{"formula": "CeKCl5", "sg": "C2/c", "xc": "r2SCAN+rVV10", "elastic constant (C11) [GPa]": 22.2, "elastic constant (C12) [GPa]": 2.2, "elastic constant (C13) [GPa]": 16.1, "elastic constant (C22) [GPa]": 9.1, "elastic constant (C23) [GPa]": 12.2, "elastic constant (C33) [GPa]": 54.6}
{"formula": "AlIn2F5", "sg": "C2/c", "xc": "r2SCAN+rVV10", "elastic constant (C46) [GPa]": -8.6}
{"formula": "GaIr2Ca2Si", "sg": "P4mm", "xc": "r²SCAN", "elastic constant (C11) [GPa]": 195, "elastic constant (C12) [GPa]": 57.7, "elastic constant (C13) [GPa]": 39.8, "elastic constant (C33) [GPa]": 85.7, "elastic constant (C44) [GPa]": 40.4, "elastic constant (C66) [GPa]": 87.1}
{"formula": "PdSr6N", "sg": "C2/m", "xc": "r2SCAN+rVV10", "elastic constant (C11) [GPa]": 46.9, "elastic constant (C12) [GPa]": 12.2, "elastic constant (C13) [GPa]": 17.6, "elastic constant (C22) [GPa]": 28.4, "elastic constant (C23) [GPa]": 7.2, "elastic constant (C33) [GPa]": 43.9}
{"formula": "CrP2", "sg": "C2/m", "xc": "r²SCAN", "elastic constant (C46) [GPa]": 25.3}
{"formula": "Sn2AgAs3", "sg": "Cc", "xc": "r2SCAN+rVV10", "elastic constant (C11) [GPa]": 93.5, "elastic constant (C12) [GPa]": 43.2, "elastic constant (C13) [GPa]": 37.2, "elastic constant (C22) [GPa]": 97.9, "elastic constant (C23) [GPa]": 38.6, "elastic constant (C33) [GPa]": 101}
{"formula": "PdNiZnO4", "sg": "Imma", "xc": "r2SCAN+U", "elastic constant (C11) [GPa]": 238, "elastic constant (C12) [GPa]": 115, "elastic constant (C13) [GPa]": 142, "elastic constant (C22) [GPa]": 318, "elastic constant (C23) [GPa]": 146, "elastic constant (C33) [GPa]": 232}
{"formula": "Mg8PtIn2", "sg": "Immm", "xc": "r²SCAN", "elastic constant (C44) [GPa]": 31.4, "elastic constant (C55) [GPa]": 13.4, "elastic constant (C66) [GPa]": 46.0}
{"formula": "CdAg2SiS4", "sg": "Pmn21", "xc": "r²SCAN", "elastic constant (C11) [GPa]": 78.4, "elastic constant (C12) [GPa]": 49.2, "elastic constant (C13) [GPa]": 41.4, "elastic constant (C22) [GPa]": 83.0, "elastic constant (C23) [GPa]": 52.5, "elastic constant (C33) [GPa]": 104}
{"formula": "Ho3LaS6", "sg": "P21/m", "xc": "r²SCAN", "elastic constant (C11) [GPa]": 129, "elastic constant (C12) [GPa]": 39.6, "elastic constant (C13) [GPa]": 55.9, "elastic constant (C22) [GPa]": 135, "elastic constant (C23) [GPa]": 53.8, "elastic constant (C33) [GPa]": 139}
{"formula": "InYBa2S5", "sg": "Cmc21", "xc": "r2SCAN+rVV10 and r2SCAN", "elastic constant (C44) [GPa]": 24.7, "elastic constant (C55) [GPa]": 36.2, "elastic constant (C66) [GPa]": 30.7}
{"formula": "SnZn2GeP4", "sg": "I-4", "xc": "r²SCAN", "elastic constant (C16) [GPa]": -0.5}
{"formula": "Bi2Y4AsS", "sg": "P2/m", "xc": "r2SCAN+rVV10", "elastic constant (C46) [GPa]": 18.2}
{"formula": "ordered Ag3In0.5Ga0.5", "sg": "P4/mmm", "xc": "r²SCAN", "elastic constant (C11) [GPa]": 110, "elastic constant (C12) [GPa]": 80.4, "elastic constant (C13) [GPa]": 91.2, "elastic constant (C33) [GPa]": 104, "elastic constant (C44) [GPa]": 43.8, "elastic constant (C66) [GPa]": 30.5}
{"formula": "RbBe2F5", "sg": "C2", "xc": "r²SCAN", "elastic constant (C11) [GPa]": 57.5, "elastic constant (C12) [GPa]": 14.3, "elastic constant (C13) [GPa]": 15.9, "elastic constant (C22) [GPa]": 40.4, "elastic constant (C23) [GPa]": 9.0, "elastic constant (C33) [GPa]": 27.6}
{"formula": "C32H36N2", "sg": "P-1", "xc": "r2SCAN+rVV10", "elastic constant (C24) [GPa]": 0.4, "elastic constant (C25) [GPa]": 1.0, "elastic constant (C26) [GPa]": 1.3, "elastic constant (C34) [GPa]": -0.9, "elastic constant (C35) [GPa]": 7.9, "elastic constant (C36) [GPa]": 0.9}
{"formula": "AuRb2SbS4", "sg": "Pbcm", "xc": "r2SCAN+rVV10", "elastic constant (C44) [GPa]": 6.2, "elastic constant (C55) [GPa]": -0.1, "elastic constant (C66) [GPa]": 0.5}
{"formula": "Rh2Mg5Ca", "sg": "Immm", "xc": "r²SCAN", "elastic constant (C11) [GPa]": 79.1, "elastic constant (C12) [GPa]": 37.2, "elastic constant (C13) [GPa]": 36.8, "elastic constant (C22) [GPa]": 110, "elastic constant (C23) [GPa]": 30.1, "elastic constant (C33) [GPa]": 65.4}
{"formula": "Al3ZnSr", "sg": "I4mm", "xc": "r²SCAN", "elastic constant (C11) [GPa]": 117, "elastic constant (C12) [GPa]": 28.7, "elastic constant (C13) [GPa]": 34.9, "elastic constant (C33) [GPa]": 124, "elastic constant (C44) [GPa]": 59.6, "elastic constant (C66) [GPa]": 46.5}
{"formula": "Cu2BaP2S6", "sg": "P-1", "xc": "r²SCAN", "elastic constant (C11) [GPa]": 58.3, "elastic constant (C12) [GPa]": 19.3, "elastic constant (C13) [GPa]": 17.5, "elastic constant (C22) [GPa]": 74.1, "elastic constant (C23) [GPa]": 38.3, "elastic constant (C33) [GPa]": 68.3}
{"formula": "C10H18MnN2O8", "sg": "P21/c", "xc": "r2SCAN+rVV10", "elastic constant (C44) [GPa]": 8.4, "elastic constant (C55) [GPa]": 11.2, "elastic constant (C66) [GPa]": 9.0, "elastic constant (C15) [GPa]": -3.5, "elastic constant (C25) [GPa]": -1.5, "elastic constant (C35) [GPa]": -10.5}
{"formula": "PuTl2O2Cl4", "sg": "C2/m", "xc": "r2SCAN+rVV10", "elastic constant (C11) [GPa]": 32.5, "elastic constant (C12) [GPa]": 17.6, "elastic constant (C13) [GPa]": 13.9, "elastic constant (C22) [GPa]": 42.5, "elastic constant (C23) [GPa]": 21.0, "elastic constant (C33) [GPa]": 35.9}
{"formula": "Sn2Zn3CuPt", "sg": "P63/mmc", "xc": "r²SCAN", "elastic constant (C11) [GPa]": 144, "elastic constant (C12) [GPa]": 78.1, "elastic constant (C13) [GPa]": 67.9, "elastic constant (C33) [GPa]": 205, "elastic constant (C44) [GPa]": 34.5}
{"formula": "IrRh7", "sg": "Fm-3m", "xc": "r²SCAN", "elastic constant (C11) [GPa]": 468, "elastic constant (C12) [GPa]": 209, "elastic constant (C44) [GPa]": 205}